First-principles data

r2SCAN gives CuAuSi₂ [No. 10] a copper electric field gradient (Vzz) of 5.93 ×10²¹ V/m², an electric field gradient asymmetry η at the copper nucleus of 0.43, a modulus of the copper nuclear quadrupole coupling e²Qq/h of 31.5 MHz, a maximum copper nuclear quadrupole resonance (NQR) frequency of 16.2 MHz, a silicon electric field gradient (Vzz) of 2.64 ×10²¹ V/m² and an electric field gradient asymmetry η at the silicon nucleus of 0.72. r2SCAN+rVV10 predicts that C₈H₁₀Br₂ [No. 15] has a bromine electric field gradient (Vzz) of 69.1 ×10²¹ V/m², an electric field gradient asymmetry η at the bromine nucleus of 0.10, a modulus of the bromine nuclear quadrupole coupling e²Qq/h of 516 MHz and a maximum bromine nuclear quadrupole resonance (NQR) frequency of 258 MHz. r2SCAN predicts that Ni₆Cu₅Sn [No. 65] has a tin electric field gradient (Vzz) of -6.12 ×10²¹ V/m² and an electric field gradient asymmetry η at the tin nucleus of 0.10. r2SCAN predicts that YGaSi [No. 74] has an yttrium electric field gradient (Vzz) of 1.57 ×10²¹ V/m², an electric field gradient asymmetry η at the yttrium nucleus of 0.16, a gallium electric field gradient (Vzz) of -0.76 ×10²¹ V/m², an electric field gradient asymmetry η at the gallium nucleus of 0.67, a modulus of the gallium nuclear quadrupole coupling e²Qq/h of 3.15 MHz and a maximum gallium nuclear quadrupole resonance (NQR) frequency of 1.69 MHz. r2SCAN predicts that Ti₄VS₈ [No. 166] has a vanadium electric field gradient (Vzz) of 1.00 ×10²¹ V/m², an electric field gradient asymmetry η at the vanadium nucleus of 0.00, a modulus of the vanadium nuclear quadrupole coupling e²Qq/h of 1.26 MHz and a maximum vanadium nuclear quadrupole resonance (NQR) frequency of 0.270 MHz. r2SCAN+rVV10 predicts that Cs₂KAg₂Br₇ [No. 139] has a cesium electric field gradient (Vzz) of -0.41 ×10²¹ V/m², an electric field gradient asymmetry η at the cesium nucleus of 0.00, a modulus of the cesium nuclear quadrupole coupling e²Qq/h of 0.034 MHz, a maximum cesium nuclear quadrupole resonance (NQR) frequency of 0.007 MHz and a potassium electric field gradient (Vzz) of -0.03 ×10²¹ V/m². r2SCAN gives Sc₄ZrAl [No. 65] a zirconium electric field gradient (Vzz) of 4.20 ×10²¹ V/m², an electric field gradient asymmetry η at the zirconium nucleus of 0.40, a modulus of the zirconium nuclear quadrupole coupling e²Qq/h of 17.9 MHz, a maximum zirconium nuclear quadrupole resonance (NQR) frequency of 5.20 MHz, an aluminum electric field gradient (Vzz) of 0.66 ×10²¹ V/m² and an electric field gradient asymmetry η at the aluminum nucleus of 0.81. r2SCAN gives SrCo₆Ga₁₂ [No. 166] a strontium electric field gradient (Vzz) of 0.54 ×10²¹ V/m², an electric field gradient asymmetry η at the strontium nucleus of 0.00, a modulus of the strontium nuclear quadrupole coupling e²Qq/h of 3.98 MHz, a maximum strontium nuclear quadrupole resonance (NQR) frequency of 0.663 MHz, a cobalt electric field gradient (Vzz) of 0.93 ×10²¹ V/m² and an electric field gradient asymmetry η at the cobalt nucleus of 0.71. r2SCAN predicts that V₃CoIr₆ [No. 11] has a cobalt electric field gradient (Vzz) of -0.96 ×10²¹ V/m², an electric field gradient asymmetry η at the cobalt nucleus of 0.95, a modulus of the cobalt nuclear quadrupole coupling e²Qq/h of 9.72 MHz and a maximum cobalt nuclear quadrupole resonance (NQR) frequency of 1.88 MHz. r2SCAN gives Y₂HfAl₉ [No. 123] an yttrium electric field gradient (Vzz) of 1.82 ×10²¹ V/m², an electric field gradient asymmetry η at the yttrium nucleus of 0.00, a hafnium electric field gradient (Vzz) of -8.29 ×10²¹ V/m², an electric field gradient asymmetry η at the hafnium nucleus of 0.00, a modulus of the hafnium nuclear quadrupole coupling e²Qq/h of 676 MHz and a maximum hafnium nuclear quadrupole resonance (NQR) frequency of 145 MHz. r2SCAN gives Yb₃BiRu₄O₁₄ [No. 166] a bismuth electric field gradient (Vzz) of -15.7 ×10²¹ V/m², an electric field gradient asymmetry η at the bismuth nucleus of 0.31, a modulus of the bismuth nuclear quadrupole coupling e²Qq/h of 160 MHz and a maximum bismuth nuclear quadrupole resonance (NQR) frequency of 26.5 MHz. r2SCAN gives AgHfVO₅ [No. 15] a silver electric field gradient (Vzz) of -11.0 ×10²¹ V/m², an electric field gradient asymmetry η at the silver nucleus of 0.70, a hafnium electric field gradient (Vzz) of -35.9 ×10²¹ V/m², an electric field gradient asymmetry η at the hafnium nucleus of 0.21, a modulus of the hafnium nuclear quadrupole coupling e²Qq/h of 2927 MHz and a maximum hafnium nuclear quadrupole resonance (NQR) frequency of 624 MHz.